First-principles data

Task: estimate the r2SCAN+rVV10 with HSE06 band edges result for a Te monovacancy in stannite-type Cu2CdGeTe4 (in the growth that favours it most) (remark: further charges may be stable).
Answer: E_form at the VBM (q = 0) 1.82 eV

Q: What does r2SCAN+rVV10 with HSE06 band edges give for S on Te's site in Ag2SnTe2S [Cmc21] (in the growth that favours it most)?
A: The E_form at the VBM (q = 0) is 0.17 eV, the E_form at the VBM (q = -1) is 0.96 eV and the E_form at the VBM (q = -2) is 1.55 eV.

Task: estimate the r2SCAN+rVV10 with HSE06 band edges result for a Cl interstitial in TaI2Cl3 [P-1] (in equilibrium with the phases into which the crystal would decompose).
Answer: E_form at the VBM (q = +1) 1.11 eV, E_form at the VBM (q = 0) 2.54 eV and E_form at the VBM (q = -1) 4.17 eV

Task: estimate the r2SCAN with HSE06 band edges result for O substituting for P in chalcopyrite In0.5Ga0.5P (in the growth that favours it most) (remark: further charges may be stable).
Answer: E_form at the VBM (q = +1) 0.90 eV, E_form at the VBM (q = 0) 2.02 eV, E_form at the VBM (q = -1) 3.15 eV and E_form at the VBM (q = -2) 5.64 eV

Q: What does r2SCAN with HSE06 band edges give for Li substituting for Ca in Ca6SnO8 [Fm-3m] (in the growth that favours it most)?
A: The E_form at the VBM (q = +2) is 1.03 eV, the E_form at the VBM (q = 0) is 1.86 eV and the E_form at the VBM (q = -1) is 2.95 eV.

Q: What does r2SCAN with HSE06 band edges give for a Cu monovacancy in Cu4CdZnSn2S8 [P-42m] (in the growth that favours it most)?
A: The E_form at the VBM (q = 0) is 1.08 eV and the E_form at the VBM (q = -1) is 1.15 eV.

Q: What does r2SCAN with HSE06 band edges give for F substituting for Se in Cu2CdSiSe4 [Pmn2_1] (site 4b at 0.23 0.16 0.64, in the growth that favours it most) (remark: further charges may be stable)?
A: The E_form at the VBM (q = +1) is 0.75 eV and the E_form at the VBM (q = -1) is 3.84 eV.

Task: estimate the r2SCAN+rVV10 with HSE06 band edges result for F substituting for Se in Ag2CdSiTe2Se2 [C2] (in the growth that favours it most) (remark: further charges may be stable).
Answer: E_form at the VBM (q = +1) 0.67 eV and E_form at the VBM (q = -1) 3.13 eV

Task: estimate the r2SCAN with HSE06 band edges result for an As monovacancy in chalcopyrite GaAs0.5P0.5 (in the growth that favours it most) (remark: further charges may be stable).
Answer: E_form at the VBM (q = +3) 1.87 eV, E_form at the VBM (q = +2) 1.96 eV, E_form at the VBM (q = +1) 1.91 eV, E_form at the VBM (q = 0) 2.92 eV, E_form at the VBM (q = -1) 3.79 eV and E_form at the VBM (q = -2) 5.46 eV

Q: What does r2SCAN with HSE06 band edges give for Si on P's site in pyrite-type PtP2 [Pa-3] (in the growth that favours it most)?
A: The E_form at the VBM (q = 0) is 0.83 eV and the E_form at the VBM (q = -1) is 0.83 eV.

Task: estimate the r2SCAN with HSE06 band edges result for N substituting for O in Ba2LaSbO6 [R-3] (in the growth that favours it most).
Answer: E_form at the VBM (q = +1) 1.48 eV, E_form at the VBM (q = 0) 2.96 eV and E_form at the VBM (q = -1) 5.26 eV

Task: estimate the r2SCAN+rVV10 with HSE06 band edges result for N substituting for Te in CaYCuTeSe2 [Cmcm] (in the growth that favours it most).
Answer: E_form at the VBM (q = 0) 3.43 eV and E_form at the VBM (q = -1) 3.68 eV

Q: What does r2SCAN with HSE06 band edges give for a F monovacancy in La3Mo4O16F [P-1] (in the growth that favours it most)?
A: The E_form at the VBM (q = +1) is -2.56 eV and the E_form at the VBM (q = 0) is 1.64 eV.

Q: What does r2SCAN with HSE06 band edges give for a La monovacancy in SrLa2S2F4 [I4/mmm] (in the growth that favours it most)?
A: The E_form at the VBM (q = +3) is 0.24 eV, the E_form at the VBM (q = +2) is 0.98 eV, the E_form at the VBM (q = +1) is 1.30 eV, the E_form at the VBM (q = 0) is 3.02 eV, the E_form at the VBM (q = -1) is 3.72 eV and the E_form at the VBM (q = -2) is 5.47 eV.

Q: What does r2SCAN with HSE06 band edges give for Zr on Sc's site in BaPr2Sc2O7 [P42/mnm] (in the growth that favours it most) (remark: further charges may be stable)?
A: The E_form at the VBM (q = +1) is -4.06 eV.

Q: What does r2SCAN+rVV10 with HSE06 band edges give for a Cd monovacancy in HgCd2S3 [Cmc2_1] (in the growth that favours it most)?
A: The E_form at the VBM (q = +4) is 0.76 eV, the E_form at the VBM (q = +3) is 0.84 eV, the E_form at the VBM (q = +2) is 0.95 eV, the E_form at the VBM (q = +1) is 1.75 eV, the E_form at the VBM (q = 0) is 2.09 eV and the E_form at the VBM (q = -2) is 3.66 eV.